DFT results

| compound | space group | functional | cell volume V [Å³] | number of atoms in the cell | volume per atom [Å³] |
|---|---|---|---|---|---|
| C7H16N2O4S | P-1, #2 | r2SCAN+rVV10 | 476.4 | 60 | 7.940 |